Within r2SCAN+rVV10 with HSE06 band edges, the tetragonal ZnSiAs₂ (100)/cubic ZnS (100) heterojunction, lattice match 2 (remark: not checked against measurements) is found to have a valence-band edge of ZnSiAs₂ above that of ZnS of 1.21 eV and a conduction-band edge of ZnSiAs₂ above that of ZnS of -0.50 eV. Within r2SCAN+rVV10 with HSE06 band edges, the rhombohedral Ba₃V₂O₈ (01-12)/orthorhombic CaSnO₃ (001) heterojunction is found to have a valence-band edge of Ba₃V₂O₈ above that of CaSnO₃ of -0.36 eV and a conduction-band edge of Ba₃V₂O₈ above that of CaSnO₃ of 0.78 eV.